Simulation summary

* niobium arsenide (NbAs) [I4_1md]: r²SCAN heat capacity per unit mass at room temperature 0.277 J/(g K), electronic contribution to the heat capacity 0.2 J/(mol K)
* Sn3S4 [C2/m]: r²SCAN+rVV10 vibrational entropy S_vib at T = 50 K 42.0 J/(mol K), vibrational entropy S_vib at T = 100 K 101.5 J/(mol K), vibrational entropy S_vib at T = 200 K 194.6 J/(mol K), vibrational entropy S_vib at T = 298 K 257.6 J/(mol K), vibrational entropy S_vib at T = 600 K 375.9 J/(mol K), vibrational entropy S_vib at T = 1000 K 464.1 J/(mol K)
* NaCl-type manganese mononitride (MnN): r²SCAN, quasi-harmonic to first order, at constant pressure, with the electrons' part, if any r2SCAN-calculated heat capacity Cp at room temperature 41.6 J/(mol K)
* YRhPtSi2 [I-4m2]: r²SCAN distance to the convex hull 48 meV atom⁻¹, atomization energy per atom 6.07 eV/atom, D(E_F) 0.48 per eV per atom, unrenormalized Sommerfeld coefficient γ_0 5.65 mJ/(mol K²), mass per unit volume 8.93 g/cm³, formation energy per atom including spin-orbit coupling -1.146 eV/atom
* GaGeSe3 [P-31m]: r²SCAN+rVV10 vibrational entropy S_vib at T = 50 K 24.0 J/(mol K), vibrational entropy S_vib at T = 100 K 68.5 J/(mol K), vibrational entropy S_vib at T = 200 K 137.5 J/(mol K), vibrational entropy S_vib at T = 298 K 183.5 J/(mol K), vibrational entropy S_vib at T = 600 K 268.0 J/(mol K), vibrational entropy S_vib at T = 1000 K 331.0 J/(mol K)
* non-crystalline HfO2-ZrO2-Al2O3-Nb2O5 (30.5 mol% ZrO2, 7.3 mol% Al2O3 and 5.6 mol% Nb2O5, balance HfO2): r²SCAN+rVV10 (remark: a learned potential made the glass) vibrational contribution to the entropy at room temperature 2.27 k_B per atom, zero-point vibrational energy 70.9 meV atom⁻¹
* TiV2N [P4/nmm]: PBEsol+DMFT linear specific heat coefficient γ 8.804 mJ/(mol K²)
* ordered Ba0.8Ca0.2Zn [P4/mmm]: r²SCAN distance to the convex hull 52 meV atom⁻¹, atomization energy per atom 1.92 eV/atom, D(E_F) 0.73 per eV per atom, unrenormalized Sommerfeld coefficient γ_0 3.42 mJ/(mol K²), mass per unit volume 4.78 g/cm³
* LiLa4Cd3 [I4/mmm]: r²SCAN distance to the convex hull 11 meV atom⁻¹, atomization energy per atom 2.84 eV/atom, D(E_F) 0.91 per eV per atom, unrenormalized Sommerfeld coefficient γ_0 17.12 mJ/(mol K²), mass per unit volume 6.17 g/cm³
* CuGaTeS [Cc]: r²SCAN heat capacity at constant volume (50 K) 32.4 J/(mol K), heat capacity at constant volume (100 K) 62.8 J/(mol K), heat capacity at constant volume (200 K) 86.4 J/(mol K), heat capacity at constant volume (298 K) 93.2 J/(mol K), heat capacity at constant volume (600 K) 98.0 J/(mol K), heat capacity at constant volume (1000 K) 99.2 J/(mol K)
* Pd3S2 [R32]: PBEsol+DMFT linear specific heat coefficient γ 4.855 mJ/(mol K²)
* VFeSb [P63/mmc], (11-20) surface, 8.7 Å film: PBEsol+DMFT linear specific heat coefficient γ 28.323 mJ/(mol K²)
* TiFeIrGa [F-43m], (110) surface, 4.2 Å film: PBEsol+DMFT linear specific heat coefficient γ 27.092 mJ/(mol K²)
* HfNb2C3 [P-3m1]: PBEsol+DMFT linear specific heat coefficient γ 4.110 mJ/(mol K²)
* Hf3Fe2Si3 [Cmcm]: PBEsol+DMFT at 600 K with a fixed double counting DMFT magnetic-ion character of the band-edge states (lesser of the two edge values, 0 if there is no gap or a broad band defines it) 0.00 %, electronic heat capacity coefficient by DMFT 20.72 mJ/(mol K²)
* Ca2RhAl [R3m]: r²SCAN+rVV10 distance to the convex hull 119 meV atom⁻¹, atomization energy per atom 3.96 eV/atom, D(E_F) 0.61 per eV per atom, unrenormalized Sommerfeld coefficient γ_0 5.72 mJ/(mol K²), mass per unit volume 3.07 g/cm³
* Y5Ge6 [Cmmm]: r²SCAN distance to the convex hull 45 meV atom⁻¹, atomization energy per atom 4.85 eV/atom, D(E_F) 0.38 per eV per atom, unrenormalized Sommerfeld coefficient γ_0 9.9 mJ/(mol K²), mass per unit volume 5.95 g/cm³
* Ca5Ir2Zn5 [C2/m]: r²SCAN distance to the convex hull 79 meV atom⁻¹, atomization energy per atom 3.00 eV/atom, D(E_F) 0.46 per eV per atom, unrenormalized Sommerfeld coefficient γ_0 13.0 mJ/(mol K²), mass per unit volume 5.41 g/cm³, formation energy per atom including spin-orbit coupling -0.316 eV/atom
* SrCa2P2 [P-3m1]: r²SCAN+rVV10 vibrational entropy S_vib at T = 50 K 14.5 J/(mol K), vibrational entropy S_vib at T = 100 K 51.0 J/(mol K), vibrational entropy S_vib at T = 200 K 115.0 J/(mol K), vibrational entropy S_vib at T = 298 K 160.0 J/(mol K), vibrational entropy S_vib at T = 600 K 244.0 J/(mol K), vibrational entropy S_vib at T = 1000 K 307.0 J/(mol K)
* Hf2Cd [I4/mmm]: r²SCAN distance to the convex hull 0.0 meV atom⁻¹, atomization energy per atom 4.69 eV/atom, D(E_F) 0.54 per eV per atom, unrenormalized Sommerfeld coefficient γ_0 3.84 mJ/(mol K²), mass per unit volume 12.03 g/cm³, formation energy per atom including spin-orbit coupling -0.091 eV/atom
* Y3CoZn [P-1]: r²SCAN distance to the convex hull 71 meV atom⁻¹, atomization energy per atom 3.85 eV/atom, D(E_F) 0.71 per eV per atom, unrenormalized Sommerfeld coefficient γ_0 8.35 mJ/(mol K²), mass per unit volume 5.38 g/cm³
* LuCuCoAsP [C2221]: PBEsol+DMFT linear specific heat coefficient γ 4.470 mJ/(mol K²)
* FeCo14Ga [Cmmm]: r²SCAN distance to the convex hull 14 meV atom⁻¹, atomization energy per atom 4.65 eV/atom, D(E_F) 0.77 per eV per atom, unrenormalized Sommerfeld coefficient γ_0 29.0 mJ/(mol K²), mass per unit volume 8.84 g/cm³
* Sr(SH)I [Pnma]: a learned potential, harmonic, on a structure that the potential relaxed and DFT didn't upper-to-lower edge frequency ratio of the lowest phonon band gap (machine-learning potential, 1 if no gap) 1.42, zero-point energy from a machine-learned potential 68.4 meV atom⁻¹, vibrational entropy at 298 K from a machine-learning potential 150.0 J/(mol K)